triclinic La₄Gd₄Cu₄ZrTiO₂₀ (No. 2) was studied in r2SCAN+U, where its lowest optical vibration at Γ equals 50 cm⁻¹.